DFT results

1T-NbTe₂ (P3̄m1) by rev-vdW-DF2 -> volume of the unit cell (Z = 1) 82.35 Å³
Rb₂K₃AuO₂Te (Pmm2) by GGA-PBEsol -> cell volume V 276.4 Å³, number of atoms in the cell 9
TaTiRu₂ (P4/mmm) by GGA-PBE -> unit cell volume 61.44 Å³, number of atoms in the cell 4
MgBe₂As₂ (P3̄m1) by CHGNet 0.3.0 (machine-learned potential) -> cell volume 81.03 Å³, number of formula units Z 1
Ir₂Te (P6₃/mmc) by GGA-PBEsol -> cell volume (Z = 2) 109.8 Å³, volume per atom 18.30 Å³
Mg₂GeSnO₆ (Cc) by r²SCAN -> cell volume V 507.8 Å³, number of formula units Z 4, volume per atom 12.69 Å³
Na₂NiOsO₆ (P2₁/c) by r2SCAN+rVV10 -> volume of the conventional unit cell 209.8 Å³, number of formula units Z 2, volume per atom 10.49 Å³
Al₃PAs₂ (P3̄m1) by r²SCAN -> volume of the conventional unit cell 104.6 Å³, number of formula units Z 1
LiGaP₂S₆ (P3̄1c) by r2SCAN+rVV10 -> unit cell volume 395.2 Å³, number of atoms in the cell 20
inverse perovskite Ti₃InN by LAK -> volume of the unit cell 76.01 Å³, number of atoms in the cell 5, volume per atom 15.20 Å³
NaBiS₂ (R3̄m) by GGA-PBEsol -> unit cell volume (hexagonal axes, Z = 3) 281.2 Å³
Ag₂HgSnTeSe₃ (Cm) by r²SCAN -> unit cell volume 472.2 Å³, number of formula units Z 2
ordered Rb₀.₅Na₀.₅H (P4/mmm) by GGA-PBE -> unit cell volume 87.28 Å³, number of atoms in the cell 4
TbP (I4/mmm) by SevenNet-l3i5 (machine-learned potential) -> unit cell volume (4 atoms) 92.37 Å³
V₇Pt (I4/mmm) by MACE-MPA-0 (machine-learned potential) -> unit cell volume (Z = 2) 216.9 Å³, volume per atom 13.56 Å³
FePdAl₂ (P4/mmm) by GGA-PBEsol -> unit cell volume 50.55 Å³, number of formula units Z 1